DFT results

With r²SCAN, we obtain for SrMn2As2 [I4/mmm] a rigidity modulus of 22 GPa and a Young modulus of 58 GPa.